Simulation summary

Task: estimate the hybrid DFT (HSE06) result for orthorhombic ruthenium oxide Ru$_{4}$O$_{5}$ (space group #63).
Answer: conventional cell volume (36 atoms) 375.7 Å³ and volume per atom 10.44 Å³

Q: What does DFT (r2SCAN) give for monoclinic lithium lutetium hafnium telluride LiLuHfTe$_{4}$ (space group #10)?
A: The conventional cell volume is 209.5 Å³ and the number of atoms in the cell is 7.

Q: What does PET-OMat-S (machine-learned potential) give for cubic perovskite RbCaF$_{3}$?
A: The conventional cell volume (Z = 1) is 92.12 Å³.

Task: estimate the DFT (r2SCAN) result for alpha-Ta2C (space group P-3m1).
Answer: conventional cell volume (3 atoms) 41.43 Å³

Task: estimate the DFT-PBEsol result for tetragonal holmium nickel gold antimonide Ho$_{2}$NiAu$_{2}$Sb$_{2}$ (space group #115).
Answer: conventional cell volume (7 atoms) 150.2 Å³

Task: estimate the r2SCAN+SOC result for rhombohedral Ga$_{4}$PBi$_{2}$Sb (space group #160).
Answer: conventional cell volume (hexagonal axes) 677.7 Å³, number of formula units Z 3 and volume per atom 28.24 Å³

Q: What does DFT (r2SCAN) give for monoclinic MgSiO$_{3}$ (space group #12)?
A: The conventional cell volume is 198.7 Å³ and the number of atoms in the cell is 20.

Task: estimate the r2SCAN+rVV10 result for SrCu3O4 (space group P4/mmm).
Answer: conventional cell volume (Z = 1) 104.1 Å³ and volume per atom 13.01 Å³

Task: estimate the PET-OMat-S (machine-learned potential) result for hexagonal Re-Al compound ReAl$_{2}$ (space group #194).
Answer: conventional cell volume (Z = 2) 99.36 Å³

Q: What does DFT (r2SCAN) give for monoclinic Ca$_{2}$LaYAl$_{4}$Si$_{4}$ (space group #12)?
A: The conventional cell volume is 528.7 Å³, the number of formula units Z is 2 and the volume per atom is 22.03 Å³.

Task: estimate the PET-MAD-S 1.6 (machine-learned potential) result for Hf3SnS8 (space group R-3m).
Answer: conventional cell volume (hexagonal axes) 838.3 Å³ and number of atoms in the cell 36

Q: What does hybrid DFT (HSE06) give for cubic Laves phase LuAl$_{2}$?
A: The conventional cell volume is 465.1 Å³ and the number of formula units Z is 8.

Task: estimate the WC result for rhombohedral sodium lithium niobium oxide NaLiNb$_{2}$O$_{6}$ (space group #146).
Answer: conventional cell volume (hexagonal axes) 343.2 Å³, number of atoms in the cell 30 and volume per atom 11.44 Å³

Q: What does r2SCAN+rVV10 give for rhombohedral AuIn$_{2}$S$_{3}$Cl (space group #166)?
A: The conventional cell volume (hexagonal axes, 42 atoms) is 961.0 Å³.

Q: What does DFT-PBEsol give for rhombohedral sodium tantalum phosphide NaTaP$_{2}$ (space group #166)?
A: The conventional cell volume (hexagonal axes, 12 atoms) is 223.7 Å³ and the volume per atom is 18.64 Å³.

Task: estimate the DFT-PBEsol result for rhombohedral calcium tantalum nitride CaTaN$_{2}$ (space group #166).
Answer: conventional cell volume (hexagonal axes, Z = 3) 141.5 Å³